the tetragonal zirconium monosulfide (001)/tetragonal silver zinc tin sulfide (001) contact was studied in r²SCAN+rVV10 with HSE06 band edges (remark: this method failed a lab check: a barrier's change between two metals on one substrate), where its n-type barrier height equals -0.06 eV and its p-type barrier height equals 1.38 eV.
Within r²SCAN+rVV10, C10H14O3S2 [P21] is found to have an energy above the convex hull of 211 meV/atom, a cohesive energy per atom of 4.50 eV per atom and a density ρ of 1.51 g/cm3.
Within r²SCAN, MgAg8Al2 [C2/m] is found to have an elastic modulus c44 of 55.5 GPa, an elastic modulus c55 of 18.1 GPa, an elastic modulus c66 of 55.9 GPa, an elastic modulus c15 of -15.5 GPa, an elastic modulus c25 of 2.2 GPa and an elastic modulus c35 of 10.5 GPa.
Within AM05, Ni3In [I4/mmm] is found to have a min. optical phonon freq. at Γ (imag. as negative) of 140.7 cm^-1.
Ba2AgGa3Ge4 [P-4m2] was studied in r²SCAN, where its interband ε_2 at 3 eV equals 19 and its interband ε_2 at 5 eV equals 6.6.
MnSc3Hf3N8 [R-3m] was studied in r²SCAN, where its average volume per atom equals 11.7 Å^3/atom.
Within r²SCAN, SnGe2O6 [C2/c] is found to have a K/G of 1.54, a compressional wave velocity of 5.38 km/s, a transverse sound velocity of 3.17 km/s, a v_m of 3.52 km/s, a θ_D of 442 K and a κ_ph,min of 1.2 W/m·K.
Within HSE03+SOC, the (10-10) TiIrPt surface [P63/mmc] (11.3 Å thin film) is found to have a density of states N(E) averaged over approximately E_F ± 0.2 eV of 0.479 states/eV per atom.
Within r²SCAN, Ba4Ir3O10 [Cmce] (remark: the magnetic order is undecided) is found to have a maximum on-site magnetic moment of 0.21 Bohr magnetons, a μ_0M of 0.05 T, an abs(P(E_F)) of 97 % and a magnetic energy difference ΔE = E_other − E_FM (lowest-energy other order) of 0.0 meV per magnetic atom.
Within r²SCAN with spin–orbit coupling, Sr2InRuO6 [Fm-3m] is found to have a magnetic anisotropy constant K of 0.16 MJ/m³ and a magnetic anisotropy energy (MAE) of 0.14 meV per magnetic atom.
TlSn2Cl5 [I4/mcm] was studied in r²SCAN+rVV10, where its first-neighbor distance r(Sn–Cl) equals 2.60 Å and its first-neighbor distance r(Tl–Cl) equals 3.35 Å.
HfRuIrIn [F-43m] was studied in r²SCAN, where its unscreened Drude plasma energy equals 1.65 eV, its energy of the lowest-lying plasmon equals 14.31 eV, its solar absorptance α_s (opaque) equals 49 %, its T_lum (film thickness 10 nm) equals 25 % and its mean ε2 over 800–2500 nm (interband only, no Drude term) equals 23.
Within r²SCAN, Fe4PdPt3 [Pmmm] is found to have a d ln μ/d ln V of the magnetic moment μ of 0.35 and a B of 208 GPa.
BaAg2SiSe4 [I222] was studied in r²SCAN+rVV10, where its maximum phonon wavenumber equals 429 cm^-1, its frequency of the uppermost LO branch as q → 0 equals 429 cm^-1, its arithmetic mean of the phonon frequencies equals 143 cm^-1, its Debye temp. (from avg. phonon frequency) equals 275 K, its largest gap in the vibrational density of states (VDOS) equals 173 cm^-1 and its ZPVE equals 26.6 meV/atom.
Within PBEsol, RbAsCl3F [P1] is found to have a min. optical phonon freq. at Γ (imag. as negative) of 44.34 cm^-1.
Within r²SCAN with HSE06 band edges, interstitial selenium (Se(i)) in ordered ZnSe0.875S0.125 [F-43m] (growth conditions giving the lowest defect formation energy) is found to have an energy of formation for net charge +2 with the electron chemical potential at the VBM of 1.72 eV and an energy of formation for net charge -1 with the electron chemical potential at the VBM of 5.41 eV.
CaPdO3 [R-3] was studied in HSE06, where its theoretical smallest direct band-gap energy E_g,dir equals 3.07 eV and its theoretical energy gap including spin-orbit interaction equals 3.04 eV.
Within r²SCAN, Sc3IrPd2 [Cmmm] is found to have a DOS at the Fermi level (SOC included) of 0.55 per eV per atom.
Y8Sn3AsTe4 [R-3m] was studied in r²SCAN+rVV10, where its DOS at the Fermi level equals 0.20 per eV per atom.
Within r²SCAN, AcCoSn2 [Cmcm] is found to have a plasma energy ħω_p of 1.64 eV, an rms electron group velocity at E_F of 2.88 ×10⁵ m/s, a λ × ρ_0 of 62.2 ×10⁻¹⁶ Ω m², a lowest free-carrier plasma energy of 1.08 eV, a maximum plasma energy ħω_p of 2.14 eV and a resistivity–mean free path product along the best axis of 39.6 ×10⁻¹⁶ Ω m².
Sr2CaMoO6 [Pmmn] was studied in r²SCAN (remark: has imaginary modes; without LO-TO splitting), where its highest phonon wavenumber at q = 0 (without LO–TO splitting) equals 844 cm^-1.
Rb2HfO2(OH)2 [C2/m] was studied in r²SCAN, where its formation energy equals -2.17 eV per atom.
Within the RPA on formation and cohesion (on r²SCAN's orbitals), MgNiIr [Imma] is found to have a random-phase-approximation (RPA) formation energy of -0.26 eV per atom and a cohesive energy E_coh from ACFDT-RPA of 4.55 eV per atom.
Within r²SCAN with HSE06 band edges, an interstitial hydrogen atom (H(i)) in B3 BeTe (growth conditions giving the lowest defect formation energy) is found to have an energy of defect formation with the Fermi level at the gap centre of 2.01 eV.
Within r²SCAN+rVV10, niobium(110) on TaN-terminated ditantalum nitride (11−21) (ε-Fe2N type) is found to have a W_sep of 4.21 J m-2, a work of adhesion (limited to the metal's work of cohesion) of 4.21 J m-2, a contact angle of 45.6 degrees and an interfacial distance of 2.19 Å.
MgCd5Te6 [Pm] was studied in HSE06, where its density ρ equals 5.332 g/cm3, its average nearest-neighbor distance ⟨d_NN⟩ equals 2.827 Å, its cell parameter a equals 8.013 Å, its length of lattice vector b equals 4.630 Å, its lattice parameter c equals 11.66 Å and its β angle of the conventional unit cell equals 103.2 degrees.
Within r²SCAN, the (10-10) Zr2RuAl3 surface [P63/mmc] (Zr2Al-terminated, with 2 Al beneath) is found to have a direction-averaged surface stress (tensile positive) of 2.7 N/m.
Mg2Au4GaSn [R-3m] was studied in r²SCAN, where its DOS at the Fermi level (SOC included) equals 0.27 per eV per atom.
Within r²SCAN+rVV10, the (100) C2H20CuLi2N6O22P6 surface [P-1] (H2O-terminated, with O beneath, from the bulk band edges) is found to have a surface electron affinity (EA) of 4.81 eV.
InGa3P3As [Amm2] (+1% [001] uniaxial strain, lateral dimensions fixed) was studied in HSE06, where its average nearest-neighbor distance ⟨d_NN⟩ equals 2.405 Å, its shortest As nearest-neighbour distance equals 2.478 Å and its maximum first-shell bond length around arsenic equals 2.494 Å.
Within r²SCAN+rVV10, amorphous Ge48Ag13Te26Se13 (remark: a learned potential made the glass) is found to have a density ρ of 5.808 g/cm3, an E-modulus of 41.478 GPa, an average coordination number of 3.740, an average bond length of 2.646 Å and an energy of formation of 0.037 eV per atom.
Sn on In's site in YIn3S6 [P21/m] (site 2e at 0.98 0.25 0.7) was studied in r²SCAN with HSE06 band edges, where its number of unpaired spins in charge state +1 equals 0.00, its number of unpaired spins in charge state 0 equals 1 and its number of unpaired spins in charge state -1 equals 0.00.